Calculated properties

| crystal | space group | functional | result |
|---|---|---|---|
| Re2Al | I4/mmm | PBE+D3 | volume of the conventional unit cell (6 atoms) 84.60 Å³; volume per atom 14.10 Å³ |
| Nb4W5 | Im-3m | DFT-r2SCAN | volume of the conventional unit cell (54 atoms) 900.2 Å³; volume per atom 16.67 Å³ |
| BaMn2SnSb | P4/nmm | DFT-r2SCAN | volume of the conventional unit cell 272.3 Å³; number of atoms in the cell 10; volume per atom 27.23 Å³ |
| Fe2PtNi9 | P4/mmm | DFT-PBE | volume of the conventional unit cell (Z = 1) 137.7 Å³; volume per atom 11.48 Å³ |
| Cd2SeS | Ima2 | SevenNet-0 (machine-learned potential) | volume of the conventional unit cell 898.6 Å³; number of formula units Z 8; volume per atom 28.08 Å³ |
| VCr3Al2 | P4mm | DFT-r2SCAN | volume of the conventional unit cell 81.90 Å³; number of atoms in the cell 6 |
| Zn2SeTe | P-4m2 | PET-OMat-S (machine-learned potential) | volume of the conventional unit cell 106.2 Å³; number of atoms in the cell 4; volume per atom 26.55 Å³ |
| La3Mg2Co2 | C2/m | DFT-r2SCAN | volume of the conventional unit cell (Z = 2) 378.7 Å³ |
| GePdNi2Si2 | P4mm | DFT-HSE06 | volume of the conventional unit cell 79.98 Å³; number of atoms in the cell 6; volume per atom 13.33 Å³ |
| NiAu3 | I4/mmm | DFT (LDA) | volume of the conventional unit cell (8 atoms) 119.7 Å³ |
| Ba5Bi2O9Cl2 | P63/mmc | DFT-r2SCAN | volume of the conventional unit cell 809.6 Å³; number of formula units Z 2; volume per atom 22.49 Å³ |
| CoPt | P-3m1 | LAK | volume of the conventional unit cell (Z = 2) 56.81 Å³; volume per atom 14.20 Å³ |